DFT results

At the r2SCAN+rVV10 level, Li2OsO5 (space group I4mm) shows a conventional cell volume (Z = 2) of 204.5 Å³.

At the r²SCAN level, MgPt₆Ta (space group P4/mmm, tetragonal) shows a conventional cell volume (8 atoms) of 123.0 Å³.

According to PET-OMat-S (machine-learned potential), TiWO5 (space group I4mm) has a conventional cell volume (Z = 2) of 252.2 Å³.

At the GGA-PBE level, AgAl₃ (space group P-6m2, hexagonal) shows a conventional cell volume of 67.37 Å³ and a number of atoms in the cell of 4.

At the GGA-PBEsol level, CSi₄Sn (space group P1, triclinic) shows a conventional cell volume (12 atoms) of 216.3 Å³.

According to revPBE, TiMoCo2 (space group Fm-3m) has a conventional cell volume (Z = 4) of 218.9 Å³ and a volume per atom of 13.68 Å³.

At the vdW-DF level, Pb₂SSe (space group P4mm, tetragonal) shows a conventional cell volume (4 atoms) of 123.4 Å³.

At the HSE level, CdHgTe₄Zn₂ (space group Cm, monoclinic) shows a conventional cell volume of 513.4 Å³, a number of formula units Z of 2 and a volume per atom of 32.09 Å³.

According to r²SCAN, AcPb₂Pt₂ (space group P4/nmm, tetragonal) has a conventional cell volume of 253.2 Å³, a number of atoms in the cell of 10 and a volume per atom of 25.32 Å³.

At the PET-OMat-S (machine-learned potential) level, CoIr₂Ni (space group I-4m2, tetragonal) shows a conventional cell volume of 101.1 Å³, a number of atoms in the cell of 8 and a volume per atom of 12.64 Å³.

At the SevenNet-l3i5 (machine-learned potential) level, rutile VO2 (space group P42/mnm) (remark: doubtful: it relaxed to a cell whose proportions differ from the given one's by over 8%) shows a conventional cell volume of 61.86 Å³ and a number of atoms in the cell of 6.

According to r²SCAN, AlFePd₆ (space group Cmmm, orthorhombic) has a conventional cell volume (Z = 2) of 232.3 Å³.

At the MACE-MPA-0 (machine-learned potential) level, CCdNi₂Ru (space group P4/mmm, tetragonal) shows a conventional cell volume of 61.34 Å³ and a number of atoms in the cell of 5.

At the PET-MAD-S 1.6 (machine-learned potential) level, Au3In (space group Pmmn) shows a conventional cell volume of 149.3 Å³ and a number of formula units Z of 2.

According to GGA-PBEsol, LaO₄Ta (space group P-4m2, tetragonal) has a conventional cell volume (6 atoms) of 73.99 Å³.

At the r²SCAN level, Ca3PbSe4 (space group Imma) shows a conventional cell volume (Z = 4) of 871.4 Å³.

At the r2SCAN+D3(BJ)+SOC level, C28H10F8S4 (space group P21/c) shows a conventional cell volume (100 atoms) of 1128 Å³.

At the r²SCAN level, Al₃P₂Si₅ (space group I-4m2, tetragonal) shows a conventional cell volume of 417.8 Å³ and a number of atoms in the cell of 20.

According to r²SCAN, Zr2Co5GeB2 (space group P4/mbm) has a conventional cell volume (Z = 2) of 230.4 Å³ and a volume per atom of 11.52 Å³.

At the rev-vdW-DF2 level, AsLa₂P₂ (space group P4/nmm, tetragonal) shows a conventional cell volume of 248.4 Å³, a number of formula units Z of 2 and a volume per atom of 24.84 Å³.

At the r²SCAN level, In2PAs (space group R3m) shows a conventional cell volume (hexagonal axes) of 324.9 Å³ and a number of formula units Z of 3.

At the MACE-MPA-0 (machine-learned potential) level, Ru₂Si₂U (space group I4/mmm, tetragonal) (remark: not the ground state) shows a conventional cell volume (Z = 2) of 165.7 Å³.

According to rev-vdW-DF2, Sc2H2FBr3 (space group P3m1) has a conventional cell volume of 135.5 Å³ and a number of atoms in the cell of 8.

At the GGA-PBEsol level, O₆SnSr₂Zr (space group Fm-3m, cubic) shows a conventional cell volume of 546.3 Å³ and a number of atoms in the cell of 40.